## Ag4Hg2Sn2S5ClSe2 [P1], mid pair
vdW-DF2 results
remark: doubtful: it includes the strain energy of another functional's geometry
binding energy Eb of the defect pair (negative for attraction): -0.222 eV

## Hf10MoGe5 [Amm2], distant pair
DFT-r2SCAN results
remark: doubtful
binding energy Eb of the defect pair (negative for attraction): 0.392 eV

## Ba4BO7 [P1], distant pair
optB86b-vdW results
remark: doubtful: it includes the strain energy of another functional's geometry
binding energy Eb of the defect pair (negative for attraction): -0.669 eV